Calculated properties

tetragonal RuCu₂Zn₅ (space group I4/mmm, No. 139) by r²SCAN (remark: metallic, and in good metals electrons carry most of the heat) → electronic thermal conductivity by Wiedemann Franz at 300 K 34 W/(m K), bulk over shear modulus 2.60, longitudinal sound speed 4.97 km/s, transverse sound speed 2.51 km/s, mean sound speed 2.81 km/s, Debye temperature 356 K, minimum lattice thermal conductivity 1.0 W/(m K)